PET-MAD-S 1.6 (machine-learned potential) predicts that WNb2Ge2Si4 (No. 12) has an E_form of -0.29 eV/atom. rev-vdW-DF2 predicts that Zr3Pt2S7Se3 (No. 156) has an E_form of -1.14 eV/atom. GGA-PBEsol gives Y3ScPt4 (No. 123) an E_form of -1.17 eV/atom. r²SCAN predicts that Zr6ZnSn2 (No. 189) has an E_form of -0.44 eV/atom. r²SCAN+rVV10 gives Hg2CdTe3 (No. 9) an E_form of -0.28 eV/atom. r²SCAN predicts that ThCu2Zn9 (I41/amd) has an E_form of -0.26 eV/atom. r²SCAN predicts that PtAg5Au4 (No. 123) has an E_form of -0.06 eV/atom. r²SCAN predicts that NaMnHfS4 (No. 8) has an E_form of -1.42 eV/atom. r²SCAN gives Ag2TlAsS4 (No. 23) an E_form of -0.25 eV/atom. r²SCAN+rVV10 predicts that Tl3(SeH)4 (No. 2) has an E_form of -0.14 eV/atom. r²SCAN predicts that TiPdB (No. 63) has an E_form of -0.81 eV/atom. r²SCAN+rVV10 gives Sn3Se7 (P1) an E_form of -0.39 eV/atom. r²SCAN+U predicts that Sr2Co(BO3)2 (C2/m) has an E_form of -2.78 eV/atom. DFT-LDA gives Pb4O2SBr2 (No. 12) (remark: doubtful: it includes the strain energy of another functional's geometry) an E_form of -1.13 eV/atom. r²SCAN gives Ba3Sc2Ir2O12 (No. 224) an E_form of -2.39 eV/atom. r²SCAN gives Cr3W2O15 (No. 82) an E_form of -1.87 eV/atom. HSE gives InAlO3 (No. 148) an E_form of -2.33 eV/atom. r²SCAN gives MnFePt3 (No. 15) an E_form of -0.44 eV/atom. r²SCAN gives TaCo2In (No. 225) an E_form of -0.16 eV/atom. r²SCAN predicts that LaIrZn2 (No. 160) has an E_form of -0.50 eV/atom. HSE gives Zr3MoC2N2 (Cm) (remark: doubtful: it includes the strain energy of another functional's geometry) an E_form of -1.12 eV/atom. r²SCAN gives Sc32MgSb31 (No. 229) an E_form of -0.69 eV/atom. vdW-DF-cx gives Sc2Cd2C (No. 166) (remark: doubtful: it includes the strain energy of another functional's geometry) an E_form of -0.44 eV/atom. r²SCAN gives Ca6Mg2CN (No. 123) (2 + 2 superlattice) an E_form of -0.19 eV/atom. r²SCAN predicts that K2PtO2 (Immm) has an E_form of -1.21 eV/atom. r²SCAN gives CoNi (Pm-3m) an E_form of 0.12 eV/atom. HSE gives MoSiB4 (No. 191) (remark: doubtful: it includes the strain energy of another functional's geometry) an E_form of 0.19 eV/atom. r²SCAN+rVV10 gives Cs2LiCaI5 (Cmc21) an E_form of -1.72 eV/atom. r²SCAN predicts that Ca3As2F4 (No. 25) has an E_form of -3.08 eV/atom. r²SCAN gives FeCoAs (No. 189) an E_form of -0.03 eV/atom. r²SCAN predicts that CoNi9Ge2 (P4/mmm) has an E_form of -0.15 eV/atom. r²SCAN+rVV10 gives C12H19O4P (No. 4) an E_form of -0.42 eV/atom.